Simulation summary

| Compound | Space group | System | Theory | Remark | Result |
|---|---|---|---|---|---|
| Fe2P-type Pt2Ge | - | - | r2SCAN | has imaginary modes; without LO-TO splitting | highest phonon wavenumber at q = 0 (without LO–TO splitting) 253 cm-1 |
| Cu1 La1 Ni1 | C2/m | - | r2SCAN | - | CIE L* 79; a* coordinate in CIELAB color space 0.00; b* coordinate in CIELAB colour space 2; chroma in the CIE L*a*b* colour space 2 |
| Cd3 Se4 Zn1 | P-43m | Li-for-Zn substitution (Li_Zn), at the allowed chemical potentials that minimize its formation energy | r²SCAN+rVV10 with HSE06 band edges | - | E_form at the VBM (q = +1) 1.35 eV; E_form at the VBM (q = 0) 1.03 eV; E_form at the VBM (q = -1) 1.14 eV |
| H6 Ir2 Mg1 Th1 | R-3m | - | r2SCAN | - | average QTAIM charge of Th 2.30 e; average QTAIM charge of Mg 1.66 e; average QTAIM charge of Ir -0.78 e; average QTAIM charge of H -0.40 e |